Simulation summary

compound	symmetry	theory	result
Sc₃MgIn₄	I4/mmm	r2SCAN	conventional cell volume 353.9 Å³; number of atoms in the cell 16
NiPtPb₃	Pnma	r2SCAN	unit cell volume (20 atoms) 456.2 Å³
Zr₃GeO₈	P-43m	HISS	volume of the conventional unit cell 127.7 Å³; number of formula units Z 1; volume per atom 10.64 Å³
xenotime-type ScPO₄	-	SCAN+rVV10	volume of the conventional unit cell 249.3 Å³; number of formula units Z 4
HfTa₃Si₂Ge₂	Pm	r2SCAN	cell volume 129.9 Å³; number of formula units Z 1
La3Ag2Zn	P4/mmm	r2SCAN	volume of the unit cell 163.7 Å³; number of atoms in the cell 6
Mn₂TiSe₃	Pm	r2SCAN+rVV10	cell volume (Z = 2) 243.5 Å³
orthorhombic PtSi	-	PBEsol	volume of the unit cell (Z = 4) 119.7 Å³